First-principles data

| Crystal | Symmetry | Functional | Remark | Result |
|---|---|---|---|---|
| FeMnRu$_{4}$Ta$_{2}$ | #139 | PBEsol+SOC | another spin order may be lower | magnetic moment per formula unit 7.90 μB |
| Ca$_{2}$Pt$_{2}$Zn | #15 | r²SCAN | - | total magnetic moment per formula unit 0.00 μB |
| Ni$_{2}$Pd | #164 | LDA | - | net magnetisation 1.57 μB per formula unit |
| As$_{3}$B$_{4}$P | #31 | r²SCAN | - | net magnetisation 0.00 μB per formula unit |